Simulation summary

crystal; symmetry; case; method; result
Sr2Al2O5; Ima2; interstitial Sr, in the growth that favours it most; r2SCAN with HSE06 band edges; defect formation energy at the valence band maximum (q = +2) -1.74 eV
Mg2AuAl3; P63/mmc; -; DFT-r2SCAN; "V_zz(Mg) -0.50 ×10²¹ V/m²; electric field gradient asymmetry η at the magnesium nucleus 0.00; magnitude of e²qQ/h at the Mg site 2.43 MHz; highest nuclear quadrupole resonance frequency of magnesium 0.728 MHz; V_zz(Al) 0.54 ×10²¹ V/m²; electric field gradient asymmetry η at the aluminum nucleus 0.62"